Simulation summary

With PET-MAD-S 1.6+D3(BJ) (machine-learned potential), we obtain for Ba2SrNSb (P4/mmm) a unit cell volume (Z = 1) of 153.3 Å³. Calculations on CsNaSbClF6 (Cmc21) with r2SCAN yield a unit cell volume (40 atoms) of 706.4 Å³ and a volume per atom of 17.66 Å³. Calculations on HfCuGe (Pnma) with r2SCAN yield a unit cell volume (Z = 4) of 188.4 Å³ and a volume per atom of 15.70 Å³. Calculations on CaCdF4 (P4/mmm) with WC yield a unit cell volume of 79.26 Å³ and a number of formula units Z of 1. Calculations on K2Mn3V2O8(OH)2 (C2/m) with r2SCAN+U yield a unit cell volume of 483.0 Å³ and a number of atoms in the cell of 38. With r2SCAN, we obtain for Ti5Si2P2 (Cmce) a unit cell volume of 537.8 Å³ and a number of formula units Z of 4. With r2SCAN, we obtain for LiCu6In (P-6m2) a unit cell volume of 103.3 Å³ and a number of atoms in the cell of 8. With HSE06, we obtain for Al2In2N2PAs (Pmm2) a unit cell volume of 141.4 Å³ and a number of atoms in the cell of 8. With LDA, we obtain for potassium hexachlorotungstate(IV) (Fm-3m) a unit cell volume (Z = 4) of 825.3 Å³. With r2SCAN, we obtain for Pd2PtSi (Fmmm) a unit cell volume of 463.0 Å³ and a number of atoms in the cell of 32. With r2SCAN, we obtain for Nd2Cr9O10 (P-42m) a unit cell volume (21 atoms) of 264.0 Å³. Calculations on AuGa3As2Se2 (P-4m2) with MACE-MPA-0 (machine-learned potential) yield a unit cell volume of 198.1 Å³ and a number of atoms in the cell of 8. Calculations on W2Nb2SeTe7 (P3m1) with rev-vdW-DF2 yield a unit cell volume of 304.4 Å³, a number of formula units Z of 1 and a volume per atom of 25.37 Å³. Calculations on TaRhSn (F-43m) with r2SCAN+rVV10 yield a unit cell volume (Z = 4) of 231.1 Å³. Calculations on Ti3Ni3Ga2B (Amm2) with PET-OMat-S (machine-learned potential) yield a unit cell volume (18 atoms) of 235.8 Å³. With PBEsol, we obtain for VCo4Ga3 (P4/mmm) a unit cell volume (8 atoms) of 92.20 Å³ and a volume per atom of 11.53 Å³. With SevenNet-0 (machine-learned potential), we obtain for MoSi2C3 (P3m1) a unit cell volume (Z = 2) of 133.6 Å³. With r2SCAN+rVV10, we obtain for CuSbTe (C2/m) a unit cell volume (12 atoms) of 334.8 Å³ and a volume per atom of 27.90 Å³. With r2SCAN+rVV10, we obtain for C8H5BF3IO4 (P-1) a unit cell volume of 495.4 Å³ and a number of formula units Z of 2. Calculations on AuAlS2 (I4/mcm) with PET-OMat-S (machine-learned potential) yield a unit cell volume (16 atoms) of 316.2 Å³. With PBEsol, we obtain for Li2TiCrS4 (P2/m) a unit cell volume of 121.1 Å³ and a number of atoms in the cell of 8. With PBEsol, we obtain for Ni2AuSn4 (R-3m) a unit cell volume (hexagonal axes) of 407.9 Å³, a number of atoms in the cell of 21 and a volume per atom of 19.42 Å³. Calculations on D022-TiGa3 with r2SCAN yield a unit cell volume of 123.5 Å³, a number of formula units Z of 2 and a volume per atom of 15.44 Å³. With r2SCAN, we obtain for Ni6Si2B (P-62m) a unit cell volume (9 atoms) of 89.91 Å³ and a volume per atom of 9.990 Å³.